Crystal, Space group, Case, Method, Remark, Result
Sr2SeBr2, No. 166, -, r2SCAN+rVV10, -, mean electron mass 0.71 electron masses
RhAgGeS4, No. 74, "neutral V_Rh, 28-atom supercell", DFT (r2SCAN), -, mean outward shift of the defect site's first shell of neighbours 0.103 Å; largest shift of a host atom 0.138 Å
Bi2Ag3GeTe6, No. 12, -, r2SCAN+rVV10, -, mean Bader basin volume (Ag) 20.5 Å³; mean Bader basin volume (Bi) 26.3 Å³; mean Bader basin volume (Ge) 20.4 Å³; mean Bader basin volume (Te) 32.9 Å³
GeSb4S7, No. 11, V_Ge, hybrid DFT (HSE06), -, transition level above valence band (+2/-2) 0.65 eV; transition level below conduction band (+2/-2) 0.98 eV
Al2Zn2S5, No. 4, -, DFT (r2SCAN), signs depend on the cell's orientation, second-harmonic coefficient (d22) -7.71 pm/V; second-harmonic coefficient (d23) 4.05 pm/V; second-harmonic coefficient (d16) 3.76 pm/V; second-harmonic coefficient (d14) 0.10 pm/V
NbInS2, No. 187, -, DFT (r2SCAN), -, permittivity at 633 nm (ε1) 8.1; permittivity at 633 nm (ε2) 9.9
La4PdCu, P4/mcc, -, DFT (r2SCAN), -, elastic constant (C11) 64.3 GPa; elastic constant (C12) 47.0 GPa; elastic constant (C13) 30.6 GPa; elastic constant (C33) 53.3 GPa; elastic constant (C44) 7.5 GPa; elastic constant (C66) 14.4 GPa
Mn2TiGe, Fm-3m, "double counting: fixed, bands: pbesol, kelvin: 600", "PBEsol+DMFT at 600 K with a fixed double counting, paramagnetic", -, "paramagnet's gap by DMFT 0.0 eV; mass enhancement by DMFT 2.64; electronic heat capacity coefficient γ by DMFT, per formula unit 35.1 mJ/(mol K²); paramagnet's largest lasting local moment along one axis by DMFT 1.36 μB; largest instantaneous local moment along one axis by DMFT 2.38 μB"
Ti5Rh6Cu, Immm, -, DFT (r2SCAN), -, states at the Fermi level 0.72 per eV per atom
Mn3OF5, No. 2, -, r2SCAN+U, -, plasma frequency 1.01 eV; rms Fermi velocity 1.77 ×10⁵ m/s; resistivity times mean free path 89.7 ×10⁻¹⁶ Ω m²; lowest plasma frequency 0.66 eV; highest plasma frequency 1.32 eV; resistivity times mean free path along best axis 56.4 ×10⁻¹⁶ Ω m²
Pd2PtZr, No. 123, -, vdW-DF2, -, volume 17.8 Å³ per atom
Bi2AcRb3S6, No. 12, -, r2SCAN+rVV10, -, field gradient Vzz (Bi) -0.42 ×10²¹ V/m²; field gradient's asymmetry (Bi) 0.07; quadrupole coupling size (Bi) 4.24 MHz; highest NQR line (Bi) 0.706 MHz; field gradient Vzz (Ac) 17.3 ×10²¹ V/m²; field gradient's asymmetry (Ac) 0.01